Calculated properties

We ran HSE on AgCuIn2Te3S in Cm (remark: doubtful: it includes the strain energy of another functional's geometry) and found that its AgCuIn2S4–AgCuIn2Te4 mixing energy (I-42m endmembers as reference) is 19.43 meV/atom.